GGA-PBEsol predicts that rhombohedral Ag$_2$CoRu$_2$ (R3m) (remark: another spin order may be lower) has a net magnetic moment of 1.40 μB per formula unit.